Computed values

formula & space group & method & result \\
\hline
HgZn$_3$Te$_4$ & P3m1, trigonal & r²SCAN & cell volume 240.5 Å³; number of formula units Z 1; volume per atom 30.06 Å³ \\
Ag2RhO2F & P-3m1 & r2SCAN+D3(BJ) & unit cell volume 74.27 Å³; number of atoms in the cell 6 \\
löllingite (FeAs$_2$) & - & GGA-PBE & conventional cell volume (6 atoms) 92.08 Å³ \\
Ca7Mn3F20 & R-3m & r2SCAN+U & cell volume (hexagonal axes, Z = 3) 1156 Å³ \\
Y4HfAu5 & P4/mmm & r²SCAN & volume of the unit cell 222.8 Å³; number of formula units Z 1 \\
AlGaS$_2$F$_2$ & Pm, monoclinic & vdW-DF-C09 & unit cell volume (6 atoms) 114.1 Å³ \\
MnIr$_5$ & P2/m, monoclinic & r²SCAN & conventional cell volume 84.36 Å³; number of atoms in the cell 6 \\
In$_2$PAs & P3m1, trigonal & GFN1-xTB (tight binding) & conventional cell volume 109.0 Å³; number of formula units Z 1; volume per atom 27.24 Å³ \\
cristobalite SiO$_2$ & P4$_1$2$_1$2, tetragonal & rigid-ion Morse (force field) & conventional cell volume (12 atoms) 159.4 Å³; volume per atom 13.28 Å³ \\
CdAuSn & F$\bar{4}$3m, cubic & SevenNet-0 (machine-learned potential) & unit cell volume 295.0 Å³; number of formula units Z 4 \\
Zr2PtNi2 & P4/mbm & r²SCAN & cell volume 157.3 Å³; number of atoms in the cell 10 \\
NbWAl & Cmcm, orthorhombic & HSE & volume of the conventional unit cell (12 atoms) 194.2 Å³ \\
SnGeTe$_2$ & Cmcm, orthorhombic & vdW-DF & unit cell volume (16 atoms) 569.4 Å³ \\
Ag & I4/mmm & EAM (force field) & unit cell volume 35.16 Å³; number of atoms in the cell 2; volume per atom 17.58 Å³ \\
CaAlSi$_4$ & R$\bar{3}$m, rhombohedral & r²SCAN & conventional cell volume (hexagonal axes, 36 atoms) 754.2 Å³; volume per atom 20.95 Å³ \\
B2 ScRu & Pm-3m & r²SCAN & cell volume 32.58 Å³; number of formula units Z 1 \\
Au$_2$CuAgS$_8$ & P2, monoclinic & PET-OMat-S (machine-learned potential) & cell volume V (12 atoms) 246.7 Å³; volume per atom 20.56 Å³ \\
Zr$_2$Si & P4/nmm, tetragonal & GGA-PBEsol & cell volume 114.3 Å³; number of formula units Z 2 \\
SrLiBi & P$\bar{6}$m2, hexagonal & HSE & cell volume V (Z = 1) 90.86 Å³; volume per atom 30.29 Å³ \\
HfAu2 & I4/mmm & r²SCAN & unit-cell volume 109.6 Å³; number of formula units Z 2; volume per atom 18.27 Å³ \\
PbBi$_2$Se$_4$ & C2/m, monoclinic & r2SCAN+rVV10 & unit cell volume (14 atoms) 407.4 Å³ \\
Cs$_2$Ge$_2$O$_3$ & R$\bar{3}$m, rhombohedral & GGA-PBEsol & cell volume V (hexagonal axes, 21 atoms) 487.7 Å³ \\
LiFeAlH$_6$ & F$\bar{4}$3m, cubic & r²SCAN & volume of the conventional unit cell (Z = 4) 218.5 Å³ \\
Mo$_3$P & I$\bar{4}$2m, tetragonal & r²SCAN & unit-cell volume (Z = 8) 462.6 Å³ \\